When the N_{O} defect in YCuOSe (P4/nmm) is calculated with DD-RSH-CAM, the acceptor ionization energy (0/1-) is 0.04 eV and the (0/1-) charge transition level below the CBM is 2.97 eV.
We ran r2SCAN with HSE06 band edges on the H_{i} defect in Zn3Se2S (Cc) and found that its (1+/1-) charge transition level above the VBM is 1.74 eV and its (1+/1-) charge transition level below the CBM is 0.93 eV.
We ran DD-RSH-CAM on the H_{i} defect in Sr7GeN6 (Pbcn) and found that its (1+/1-) charge transition level above the VBM is 2.39 eV and its (1+/1-) charge transition level below the CBM is 0.12 eV.
When the V_{Mg} defect in Ca2Mg(PO4)2·2H2O (P-1) is calculated with r2SCAN with HSE06 band edges (remark: further charges may be stable), the (2+/1+) charge transition level above the VBM is 0.42 eV, the (2+/1+) charge transition level below the CBM is 7.05 eV, the (1-/2-) charge transition level above the VBM is 2.36 eV and the (1-/2-) charge transition level below the CBM is 5.11 eV.
When the V_{W}-V_{W} associate in 2H-WSe2 is calculated with HSE06 hybrid DFT (remark: v_W–v_W(-3) may not be converged), the (2-/3-) charge transition level above the VBM is 1.37 eV and the (2-/3-) charge transition level below the CBM is 0.08 eV.
When the Te_{Cd} defect in ordered Mg0.125Cd0.875Te (F-43m) (4b (0.5, 0.5, 0.5)) is calculated with r2SCAN+rVV10 with HSE06 band edges, the (1-/2-) charge transition level above the VBM is 1.43 eV and the (1-/2-) charge transition level below the CBM is 0.33 eV.
When the Ta_{Ag} defect in AgTaO3 (R-3c) is calculated with DD-RSH-CAM (remark: further charges may be stable), the (1+/0) charge transition level above the VBM is 4.24 eV and the donor ionization energy (1+/0) is 0.00 eV.
When the Al_{i} defect in defect chalcopyrite ZnAl2Te4 is calculated with HSE06 hybrid DFT, the (3+/1+) charge transition level above the VBM is 1.20 eV and the (3+/1+) charge transition level below the CBM is 1.24 eV.
We ran HSE06 hybrid DFT on the N_{Ge} defect in Ca3Ge4 (P63/m) (Wyck. 12i, x/a = 0.09, y/b = 0.35, z/c = 0.1) and found that its (1+/0) charge transition level above the VBM is 0.68 eV, its donor ionization energy (1+/0) is 0.01 eV, its acceptor ionization energy (0/1-) is 0.70 eV and its (0/1-) charge transition level below the CBM is 0.00 eV.
We ran r2SCAN+rVV10 with HSE06 band edges on Cs vacancy in Cs2TeI6 (Fm-3m) (remark: further charges may be stable) and found that its acceptor ionization energy (0/1-) is 0.44 eV and its (0/1-) charge transition level below the CBM is 1.33 eV.
When the Si_{Hf}-F_{O} associate in zircon-type HfSiO4 is calculated with PBE0, the (2+/1+) charge transition level above the VBM is 0.78 eV, the (1+/0) charge transition level above the VBM is 5.01 eV and the acceptor ionization energy (0/1-) is 5.48 eV.
When Se on In's site in In2Se3 (Imm2) is calculated with HSE06 hybrid DFT, the (1+/0) charge transition level above the VBM is 0.17 eV, the donor ionization energy (1+/0) is 0.96 eV, the acceptor ionization energy (0/1-) is 0.36 eV and the (0/1-) charge transition level below the CBM is 0.78 eV.
When Au on Sc's site in Au3ScO6 (P-1) is calculated with r2SCAN with HSE06 band edges, the acceptor ionization energy (0/1-) is 1.56 eV, the (0/1-) charge transition level below the CBM is 0.98 eV, the (1-/2-) charge transition level above the VBM is 1.88 eV and the (1-/2-) charge transition level below the CBM is 0.66 eV.
We ran r2SCAN with HSE06 band edges on the N_{Ga} defect in ordered Ga0.5Al0.5N (P3m1) and found that its (2+/1+) charge transition level above the VBM is 0.72 eV, its (2+/1+) charge transition level below the CBM is 3.49 eV, its (1+/0) charge transition level above the VBM is 2.10 eV, its donor ionization energy (1+/0) is 2.11 eV, its acceptor ionization energy (0/1-) is 2.77 eV and its (0/1-) charge transition level below the CBM is 1.45 eV.
When the Al_{Cu} defect in CuAlTeSe (Cc) is calculated with HSE06 hybrid DFT, the (2+/0) charge transition level above the VBM is 1.25 eV, the (2+/0) charge transition level below the CBM is 0.91 eV, the (0/2-) charge transition level above the VBM is 2.12 eV and the (0/2-) charge transition level below the CBM is 0.04 eV.
We ran r2SCAN+rVV10 with HSE06 band edges on the Sb_{Se} defect in γ-GaSe (R3m) (3a (0, 0, 0.29)) and found that its acceptor ionization energy (0/1-) is 0.14 eV and its (0/1-) charge transition level below the CBM is 1.70 eV.
We ran r2SCAN with HSE06 band edges on the N_{O} defect in Li3NbO4 (P2/c) (4g (0.27, 0.39, 0.5)) (remark: further charges may be stable) and found that its (3+/2+) charge transition level above the VBM is 1.52 eV, its (3+/2+) charge transition level below the CBM is 3.96 eV, its (2+/0) charge transition level below the CBM is 3.84 eV, its acceptor ionization energy (0/1-) is 1.88 eV and its (0/1-) charge transition level below the CBM is 3.60 eV.
We ran r2SCAN with HSE06 band edges on the N_{S} defect in ordered Mg0.75Zn0.25S (P-43m) and found that its acceptor ionization energy (0/1-) is 1.14 eV and its (0/1-) charge transition level below the CBM is 2.96 eV.
When the N_{i} defect in amorphous HfSiNO (atomic ratio Hf:Si:N:O = 18.2:18.2:18.2:45.5) (mean value for the sites sampled) is calculated with r2SCAN meta-GGA (remark: the same calculation in HSE06 failed its lab check in oxides; a learned potential made the glass), the (1-/3-) charge transition level above the VBM is 1.62 eV, the (0/3-) charge transition level above the VBM is 1.59 eV and the (1+/3-) charge transition level above the VBM is 1.50 eV.
When the H_{i}-H_{i} associate in 3C-GaP is calculated with HSE06 hybrid DFT (remark: at or just beyond a band edge in HSE06), the (2+/0) charge transition level above the VBM is 0.00 eV and the (2+/0) charge transition level below the CBM is 2.24 eV.
We ran PBE0 on the F_{i}-Mg_{Si} associate in alpha-quartz SiO2 (remark: Mg_Si–F_i(+1) can rearrange into a lower defect; the host may rearrange around Mg_Si–F_i(+1); Mg_Si–F_i(0) can rearrange into a lower defect; Mg_Si–F_i can rearrange into a lower defect) and found that its (1+/0) charge transition level above the VBM is 1.73 eV.
When the V_{Tb} defect in KTbS2 (R-3m) is calculated with HSE06 hybrid DFT (remark: 4f levels left out), the (1-/3-) charge transition level above the VBM is 1.50 eV and the (1-/3-) charge transition level below the CBM is 1.70 eV.
When S vacancy in Tl3SbS3 (R3m) is calculated with DD-RSH-CAM (remark: further charges may be stable), the (2+/1+) charge transition level above the VBM is 0.87 eV, the (2+/1+) charge transition level below the CBM is 1.11 eV, the (1+/0) charge transition level above the VBM is 1.05 eV and the donor ionization energy (1+/0) is 0.94 eV.
When F on Se's site in SrCuSbOSe2 (P21/m) (site 2e at 0.58 0.25 0.71) is calculated with HSE06 hybrid DFT, the (1+/1-) charge transition level above the VBM is 1.05 eV, the (1+/1-) charge transition level below the CBM is 0.81 eV, the (1-/2-) charge transition level above the VBM is 1.65 eV, the (1-/2-) charge transition level below the CBM is 0.22 eV, the (2-/3-) charge transition level above the VBM is 1.71 eV and the (2-/3-) charge transition level below the CBM is 0.15 eV.
When the Li_{Sr} defect in Sr2GaAlSe5 (Cmc21) (4a (0, 0.12, 0)) is calculated with DD-RSH-CAM (remark: further charges may be stable), the (1+/0) charge transition level above the VBM is 0.26 eV, the donor ionization energy (1+/0) is 2.39 eV, the acceptor ionization energy (0/1-) is 0.57 eV and the (0/1-) charge transition level below the CBM is 2.08 eV.
When the As_{S} defect in InGeS3 (P-31m) is calculated with HSE06 hybrid DFT, the (3+/2+) charge transition level above the VBM is 0.34 eV, the (3+/2+) charge transition level below the CBM is 1.57 eV, the (2+/1+) charge transition level above the VBM is 0.60 eV, the (2+/1+) charge transition level below the CBM is 1.31 eV, the (1+/1-) charge transition level above the VBM is 1.10 eV and the (1+/1-) charge transition level below the CBM is 0.81 eV.
When the Cl_{O} defect in Bi4O7 (P-1) (Wyck. 2i, x/a = 0.1, y/b = 0.68, z/c = 0.54) is calculated with r2SCAN with HSE06 band edges (remark: further charges may be stable), the (1+/1-) charge transition level above the VBM is 1.15 eV and the (1+/1-) charge transition level below the CBM is 1.04 eV.
When the V_{B} defect in Ra2B5O9I (Pnn2) (4c position, (x, y, z) = (0.26, 0.99, 0.13)) is calculated with r2SCAN with HSE06 band edges (remark: further charges may be stable), the (2+/1+) charge transition level above the VBM is 0.61 eV, the (2+/1+) charge transition level below the CBM is 4.74 eV, the (1+/0) charge transition level above the VBM is 1.59 eV, the donor ionization energy (1+/0) is 3.75 eV, the acceptor ionization energy (0/1-) is 1.75 eV and the (0/1-) charge transition level below the CBM is 3.60 eV.
When the Sn_{Bi} defect in rhombohedral Ba2BiSbO6 is calculated with DD-RSH-CAM, the (1+/1-) charge transition level above the VBM is 2.51 eV and the (1+/1-) charge transition level below the CBM is 1.03 eV.
When the Cl_{O} defect in SrV2O6 (C2/m) (Wyck. 4i, x/a = 0.32, y/b = 0, z/c = 0.85) is calculated with DD-RSH-CAM (remark: further charges may be stable; The perfect crystal gains by a distortion that a defect or a carrier set off in another calculation, so it is probably unstable at 0 K, and these numbers are for the undistorted form), the (1+/0) charge transition level above the VBM is 2.04 eV and the donor ionization energy (1+/0) is 3.26 eV.
When interstitial Cu in amorphous Al2SiO5 (mean over sites) is calculated with HSE06 hybrid DFT (remark: this method failed its lab check; a learned potential made the glass; HSE06 spreads holes too much in silica), the (1+/1-) charge transition level above the VBM is 4.21 eV and the (1+/1-) charge transition level below the CBM is 1.53 eV.
We ran HSE06 hybrid DFT on the Sb_{Te} defect in Ag2TeO3 (P21/c) (remark: further charges may be stable) and found that its acceptor ionization energy (0/1-) is 0.70 eV and its (0/1-) charge transition level below the CBM is 2.42 eV.